LiScPtSn in F-43m, cubic by PET-OMAD-S (machine-learned potential) → unit cell volume 267.6 Å³, number of atoms in the cell 16
TiVSiGe in Pmm2, orthorhombic by DFT-PBE → unit cell volume (Z = 2) 118.3 Å³
Zr3Ti3Hg2 in R32 by DFT (LDA) → unit cell volume (hexagonal axes) 443.3 Å³, number of atoms in the cell 24
Ba₂CuTeO₆ in No. 12 by HSE06+D3 → unit cell volume (40 atoms) 547.6 Å³, volume per atom 13.69 Å³
SrCaAg2 in P4/mmm by MS-B86bl → unit cell volume 114.0 Å³, number of formula units Z 1, volume per atom 28.51 Å³
β-Pt<sub>2</sub>Si by r²SCAN+rVV10 → unit cell volume (9 atoms) 130.5 Å³, volume per atom 14.50 Å³
W in P6/mmm by DFT-r2SCAN → unit cell volume (3 atoms) 48.87 Å³
Na<sub>2</sub>CN<sub>2</sub> in C2/m, monoclinic by MACE-MPA-0 (machine-learned potential) → unit cell volume (10 atoms) 138.7 Å³, volume per atom 13.87 Å³
EuNiOSe in P4/nmm by DFT-r2SCAN → unit cell volume 136.6 Å³, number of atoms in the cell 8, volume per atom 17.07 Å³
tetradymite (Te<sub>2</sub>Bi<sub>2</sub>S) by r²SCAN+D4 → unit cell volume (hexagonal axes, Z = 3) 481.3 Å³
ZrTiGe2Te2 in P4mm by DFT-PBEsol → unit cell volume 119.5 Å³, number of formula units Z 1
CsCu<sub>2</sub>F<sub>5</sub> in C2/c, monoclinic by DFT-r2SCAN → unit cell volume (32 atoms) 495.7 Å³
ZrTi<sub>3</sub>Au<sub>4</sub>Al<sub>4</sub> in C2/m, monoclinic by EAM (force field) (remark: doubtful: it relaxed to a cell whose proportions differ from the given one's by over 8%) → unit cell volume (24 atoms) 441.7 Å³
Sr<sub>2</sub>OS in R-3m, rhombohedral by optB88-vdW → unit cell volume (hexagonal axes) 264.0 Å³, number of atoms in the cell 12, volume per atom 22.00 Å³
Mg<sub>2</sub>Ge in P4/nmm, tetragonal by MACE-MPA-0 (machine-learned potential) → unit cell volume (6 atoms) 122.8 Å³, volume per atom 20.47 Å³
SrLa2Cu6 in P6/mmm by DFT-r2SCAN → unit cell volume 189.1 Å³, number of atoms in the cell 9
BaHgIn in C2/m, monoclinic by DFT-PBEsol → unit cell volume (12 atoms) 366.9 Å³, volume per atom 30.58 Å³
HgCdS<sub>2</sub> in P2<sub>1</sub>/m, monoclinic by r²SCAN+rVV10 → unit cell volume 193.9 Å³, number of formula units Z 2, volume per atom 24.24 Å³
Li<sub>5</sub>Ti<sub>2</sub>(N<sub>3</sub>)N<sub>4</sub> in R-3m, rhombohedral by r²SCAN+D4 → unit cell volume (hexagonal axes, 42 atoms) 395.6 Å³
CdZnSi<sub>2</sub>As<sub>4</sub> in I-4, tetragonal by r²SCAN+rVV10 → unit cell volume 359.2 Å³, number of atoms in the cell 16, volume per atom 22.45 Å³
ZnIn<sub>2</sub> in I4/mcm, tetragonal by DFT-PBE → unit cell volume (12 atoms) 279.3 Å³
PdNiGe in P4/nmm by DFT-r2SCAN → unit cell volume (Z = 2) 80.96 Å³
InAl<sub>3</sub>AsBi<sub>3</sub> in Amm2, orthorhombic by DFT-PBEsol → unit cell volume 494.5 Å³, number of atoms in the cell 16
Mg<sub>2</sub>AlSi<sub>2</sub> in Immm, orthorhombic by DFT-r2SCAN → unit cell volume 179.5 Å³, number of atoms in the cell 10
CsBeScTe<sub>3</sub> in Cmcm, orthorhombic by r²SCAN+rVV10 → unit cell volume (Z = 4) 773.5 Å³
Al2SnTe in I-42d by GAM → unit cell volume 518.7 Å³, number of atoms in the cell 16
GeSi<sub>8</sub>C in R3m, rhombohedral by SG4 → unit cell volume (hexagonal axes) 542.3 Å³, number of atoms in the cell 30
TiTaN3 in Pnma by DFT-HSE06 → unit cell volume (Z = 4) 193.2 Å³, volume per atom 9.660 Å³
Sr2GaO4 in I4/mmm by DFT-HSE06 → unit cell volume (Z = 2) 191.0 Å³
GaBP2 in P-4m2 by PET-OMAD-S (machine-learned potential) → unit cell volume 61.65 Å³, number of atoms in the cell 4
Rh<sub>2</sub>AgSn<sub>2</sub> in P4/mbm, tetragonal by DFT-PBEsol → unit cell volume 173.1 Å³, number of formula units Z 2
Y<sub>6</sub>Co<sub>3</sub>PdAu<sub>2</sub>C<sub>3</sub> in C2/m, monoclinic by DFT-r2SCAN → unit cell volume 537.1 Å³, number of formula units Z 2